DFT results

* YCuOTe (P4/nmm): hybrid DFT (HSE06) computed band gap 2.13 eV
* lanthanum aluminum silicide La2AlSi (Amm2), -1.5% isotropic strain within the (010) plane: DFT (r2SCAN) density of states within about 0.2 eV of the Fermi level 0.681 states/eV per atom, energy relative to the unstrained cell 4.083 meV/atom, mean in-plane stress, positive in tension -1.609 GPa
* MgHf4InN2 (P-6m2): DFT (r2SCAN) colour CIELAB (L*) 76, colour CIELAB (a*) -1, colour CIELAB (b*) -4, colour CIELAB (C*) 4
* cadmium manganese bromide CdMn2Br6 (P-31m), 2D sheet, layer count 2: HISS computed band gap 4.79 eV
* NbZrMo4 intermetallic (F-43m): EV93 density of states within about 0.2 eV of the Fermi level 0.689 states/eV per atom
* Ga2Se3S2 (Cm): DFT-LDA (remark: doubtful: the cell and its end members may not have kept one structure) energy of mixing from Ga2Se5 and Ga2S5 in the C2/m structure 31.65 meV/atom
* ScTiSbO6 (P-31c), N substitutional on O: r2SCAN with HSE06 band edges (remark: further charges may be stable) emission width at 300 K (hole capture at charge -1) 0.67 eV
* tantalum tungsten nitride TaW2N3 (R32): PET-OMAD-S (machine-learned potential) energy of formation -0.68 eV/atom
* Sr3Pd8Zn (R3m): DFT (r2SCAN) energy of formation -0.53 eV/atom
* monoclinic ZrO2 (P21/c), Nb on Zr's site: hybrid DFT (HSE06) (remark: shallow levels aren't counted) highest stable charge 1 e, lowest stable charge -1 e
* Mg2IrAl3 (P63/mmc): DFT (r2SCAN) elastic constant (C11) 173 GPa, elastic constant (C12) 70.3 GPa, elastic constant (C13) 64.4 GPa, elastic constant (C33) 236 GPa, elastic constant (C44) 63.8 GPa
* ZrPdCuIn intermetallic (P-43m): mBEEF (remark: doubtful: it includes the strain energy of another functional's geometry) energy relative to the F-43m order 5.639 meV/atom